{"formula": "AlInTe2", "sg": "I4/mcm", "xc": "LDA", "unit cell volume [Å³]": 456.8, "number of formula units Z": 4}
{"formula": "Y2(CN2)3", "sg": "R-3c", "xc": "r²SCAN", "unit cell volume (hexagonal axes, Z = 6) [Å³]": 1072, "volume per atom [Å³]": 16.24}
{"formula": "LaYAl2In2", "sg": "P-3m1", "xc": "r²SCAN", "unit cell volume (6 atoms) [Å³]": 148.0, "volume per atom [Å³]": 24.66}
{"formula": "AlCa3P3", "sg": "Pnma", "xc": "r²SCAN", "unit cell volume (28 atoms) [Å³]": 636.7}
{"formula": "Pt5Co", "sg": "Cmmm", "xc": "r²SCAN", "unit cell volume (12 atoms) [Å³]": 177.2, "volume per atom [Å³]": 14.77}
{"formula": "Ga3CuAs2Se2", "sg": "P-4m2", "xc": "HSE06", "unit cell volume [Å³]": 180.6, "number of atoms in the cell": 8, "volume per atom [Å³]": 22.57}
{"formula": "PbSr4O5", "sg": "I4", "xc": "SevenNet-0 (machine-learned potential)", "unit cell volume (Z = 2) [Å³]": 357.8}
{"formula": "W2Nb5TiC4", "sg": "Pm", "xc": "PBEsol", "unit cell volume [Å³]": 158.2, "number of atoms in the cell": 12}
{"formula": "Ti6Cd13LiCl38", "sg": "P1", "xc": "r2SCAN+U+rVV10", "unit cell volume [Å³]": 1401, "number of formula units Z": 1}
{"formula": "ZnCN2", "sg": "R-3m", "xc": "r²SCAN", "unit cell volume (hexagonal axes) [Å³]": 127.5, "number of formula units Z": 3}
{"formula": "ZnSe", "sg": "P42/mnm", "xc": "PET-OMAD-S (machine-learned potential)", "unit cell volume (8 atoms) [Å³]": 188.3}
{"formula": "GaNa3I4", "sg": "I4/mmm", "xc": "HSE06", "unit cell volume [Å³]": 559.1, "number of atoms in the cell": 16}